orthorhombic niobium(V) oxide (Pnma, orthorhombic) | DFT-r2SCAN | unit cell volume (Z = 4) 394.5 Å³
monoclinic Sr₂InAlO₅ (P2₁/m, monoclinic) | DFT-r2SCAN | cell volume V 252.7 Å³ | number of atoms in the cell 18